DFT results

[DFT (r2SCAN)] NbCoAl in Pnma: elastic shear modulus = 97 GPa, E = 246 GPa